Calculated properties

Formula  Symmetry  Method  Nearest-neighbour bond length d(Pd–In) [Å]  Shortest Pd–Pd distance [Å]  Nearest-neighbour bond length d(Y–Pd) [Å]
YPd8In2  C2/m  r²SCAN  2.69  2.73  2.82